With PBEsol, we obtain for Pb5SSeTe3 (R3m) a unit cell volume (hexagonal axes) of 1191 Å³, a number of atoms in the cell of 30 and a volume per atom of 39.70 Å³.
Calculations on KHg4 (I4/mmm) with r2SCAN yield a unit cell volume of 304.1 Å³ and a number of atoms in the cell of 10.
Calculations on NiTcO3 (R32) with r2SCAN+rVV10 yield a unit cell volume (hexagonal axes, Z = 6) of 308.1 Å³.
With PBEsol, we obtain for BaNd2Ti3O10 (P2_1/m) (remark: it relaxed far from the starting structure) a unit cell volume of 826.2 Å³ and a number of atoms in the cell of 64.
Calculations on Mg2Ni3Sn2 (R3m) with r2SCAN yield a unit cell volume (hexagonal axes) of 335.4 Å³, a number of atoms in the cell of 21 and a volume per atom of 15.97 Å³.
Calculations on RhNiZnGa (F-43m) with MACE-MPA-0 (machine-learned potential) yield a unit cell volume of 211.0 Å³ and a number of formula units Z of 4.
With r2SCAN, we obtain for Ca2ZnN (Cmcm) a unit cell volume (Z = 4) of 325.6 Å³ and a volume per atom of 20.35 Å³.
With r2SCAN+rVV10, we obtain for chalcopyrite AIS (I-42d) a unit cell volume (Z = 4) of 388.0 Å³.
With r2SCAN, we obtain for Rb2Zn5As4 (Cmcm) a unit cell volume (Z = 4) of 972.0 Å³.
With PBEsol, we obtain for Mg3Pt3Ga2 (Immm) a unit cell volume (Z = 2) of 246.5 Å³ and a volume per atom of 15.41 Å³.
With PET-OMat-S+D3(BJ) (machine-learned potential), we obtain for Ga5N3As2 (C2) a unit cell volume (20 atoms) of 305.1 Å³.
With rVV10, we obtain for selenium(IV) oxide (Pmc2_1) a unit cell volume of 176.0 Å³ and a number of atoms in the cell of 12.
Calculations on rock-salt gallium(III) nitride with LDA yield a unit cell volume (8 atoms) of 74.28 Å³ and a volume per atom of 9.285 Å³.
Calculations on GdCo2Si2 (I4/mmm) with PBEsol yield a unit cell volume (Z = 2) of 143.6 Å³.
Calculations on monazite-type strontium chromate with r2SCAN yield a unit cell volume (24 atoms) of 343.7 Å³.
Calculations on CsTlRuF6 (F-43m) with SevenNet-l3i5 (machine-learned potential) yield a unit cell volume (Z = 4) of 724.0 Å³ and a volume per atom of 20.11 Å³.
With HSE06, we obtain for CZGS (Fmm2) a unit cell volume of 600.1 Å³, a number of formula units Z of 4 and a volume per atom of 18.75 Å³.
With GFN1-xTB (tight binding), we obtain for Pb6SeTe5 (P-3m1) a unit cell volume of 353.5 Å³ and a number of formula units Z of 1.
Calculations on SnVS2Se2 (P-6m2) with rVV10 yield a unit cell volume of 131.9 Å³, a number of atoms in the cell of 6 and a volume per atom of 21.98 Å³.
Calculations on RuTeSe (P213) with r2SCAN+rVV10 yield a unit cell volume of 237.6 Å³ and a number of formula units Z of 4.
With HSE06, we obtain for La4In2O (I4/mmm) a unit cell volume (14 atoms) of 423.5 Å³.
With r2SCAN, we obtain for ZrCo3Ge3 (Pnma) a unit cell volume (28 atoms) of 390.9 Å³.
With PBEsol, we obtain for CaPd2Sn2 (I4/mmm) a unit cell volume of 223.5 Å³ and a number of formula units Z of 2.
With r2SCAN, we obtain for Ba2PCl (R-3m) a unit cell volume (hexagonal axes) of 427.1 Å³ and a number of atoms in the cell of 12.
With MEAM (force field), we obtain for Ag9Cu (P4/m) a unit cell volume (10 atoms) of 163.3 Å³ and a volume per atom of 16.33 Å³.
With HSE06, we obtain for MgBeSn2P4 (I-4) a unit cell volume of 355.0 Å³ and a number of formula units Z of 2.
With r2SCAN, we obtain for FeRh2H (Immm) a unit cell volume (Z = 2) of 85.44 Å³.
With MACE-MPA-0 (machine-learned potential), we obtain for Li8Se3S (Pm-3m) a unit cell volume of 212.9 Å³, a number of formula units Z of 1 and a volume per atom of 17.74 Å³.
With SevenNet-0+D3(BJ) (machine-learned potential), we obtain for CaFCl (R-3m) a unit cell volume (hexagonal axes, 18 atoms) of 371.0 Å³.
Calculations on In4NPAs2 (Amm2) with HSE06 yield a unit cell volume of 385.4 Å³, a number of formula units Z of 2 and a volume per atom of 24.09 Å³.
With r2SCAN, we obtain for SrCaS4 (C2/m) a unit cell volume of 301.9 Å³ and a number of formula units Z of 2.
Calculations on RbAgVO3 (Cmcm) with PBE+U yield a unit cell volume (24 atoms) of 389.5 Å³.